Calculations on rhombohedral Ni14MgCa3 (R3m, #160) with r2SCAN meta-GGA yield an E above hull of 0.0 meV atom⁻¹, a cohesive energy of 4.17 eV atom⁻¹, an electronic density of states at the Fermi level N(EF) of 0.71 per eV per atom, an unrenormalized Sommerfeld coefficient γ0 of 30.1 mJ/(mol K²) and a D_calc of 6.58 g/cc.
Calculations on tetragonal NiHf2 (I4/mcm, #140) with r2SCAN meta-GGA yield an isochoric molar heat capacity at 50 K of 31.2 J/(mol K), an isochoric molar heat capacity at 100 K of 56.7 J/(mol K), an isochoric molar heat capacity at 200 K of 69.3 J/(mol K), an isochoric molar heat capacity at 298 K of 72.3 J/(mol K), an isochoric molar heat capacity at 600 K of 74.1 J/(mol K) and an isochoric molar heat capacity at 1000 K of 74.7 J/(mol K).
Calculations on Hf8Co4CuRh3 (I4/mmm) with PBEsol+DMFT yield an electronic specific-heat coefficient γ of 43.84 mJ/(mol K²).
With r2SCAN meta-GGA, we obtain for monoclinic Ga2Cu4YCaSr4O14 (C2, #5) an E above hull of 5 meV atom⁻¹, a cohesive energy of 5.12 eV atom⁻¹, an electronic density of states at the Fermi level N(EF) of 0.12 per eV per atom, an unrenormalized Sommerfeld coefficient γ0 of 7.3 mJ/(mol K²) and a D_calc of 5.48 g/cc.
With r2SCAN meta-GGA, we obtain for hexagonal Ca3Sr2Si7 (P-62m, #189) an E above hull of 0.0 meV atom⁻¹, a cohesive energy of 4.07 eV atom⁻¹, an electronic density of states at the Fermi level N(EF) of 0.24 per eV per atom, an unrenormalized Sommerfeld coefficient γ0 of 6.7 mJ/(mol K²) and a D_calc of 2.91 g/cc.
With r²SCAN+rVV10, we obtain for tetragonal Bi3InBa2Li4 (P-4m2, #115) an E above hull of 59 meV atom⁻¹, a cohesive energy of 2.88 eV atom⁻¹, an electronic density of states at the Fermi level N(EF) of 0.35 per eV per atom, an unrenormalized Sommerfeld coefficient γ0 of 8.3 mJ/(mol K²), a D_calc of 6.25 g/cc and a SOC-corrected formation energy of -0.765 eV atom⁻¹.
With r²SCAN+U, we obtain for monoclinic Fe2F5·2H2O (C2/c, #15) an isochoric molar heat capacity at 50 K of 42 J/(mol K), an isochoric molar heat capacity at 100 K of 104 J/(mol K), an isochoric molar heat capacity at 200 K of 183 J/(mol K), an isochoric molar heat capacity at 298 K of 222 J/(mol K), an isochoric molar heat capacity at 600 K of 264 J/(mol K) and an isochoric molar heat capacity at 1000 K of 283 J/(mol K).
With r2SCAN meta-GGA, we obtain for orthorhombic NiP (Pbca, #61) a S_vib at 50 K of 2.0 J/(mol K), a S_vib at 100 K of 10.6 J/(mol K), a S_vib at 200 K of 31.0 J/(mol K), a S_vib at 298 K of 47.2 J/(mol K), a S_vib at 600 K of 79.6 J/(mol K) and a S_vib at 1000 K of 104.6 J/(mol K).
With r²SCAN+rVV10, we obtain for amorphous C61Si39 (mass density 2.719 g cm⁻³) (remark: a learned potential made the glass) a lattice vibrational entropy at 300 K of 1.174 k_B per atom and a phonon zero-point energy of 110 meV atom⁻¹.
With r2SCAN meta-GGA, we obtain for Tm3Mn3Ga2Si (P-62m) an E above hull of 8 meV atom⁻¹, an electronic density of states at the Fermi level N(EF) of 0.44 per eV per atom, an unrenormalized Sommerfeld coefficient γ0 of 9.27 mJ/(mol K²), a D_calc of 8.08 g/cc and a total magnetization excluding 4f moments of 0.00 μB per formula unit.
Calculations on amorphous W50N39Si11 with r2SCAN meta-GGA (remark: a learned potential made the glass) yield a density of states N(EF) of 0.34 per eV per atom and a γ_bare of 0.97 ×10⁻⁴ k_B/K per atom.
With PBEsol+DMFT, we obtain for monoclinic AgCo6 (C2/m, #12) (using the Co6Cu cell parameters) an electronic specific-heat coefficient γ of 88.20 mJ/(mol K²).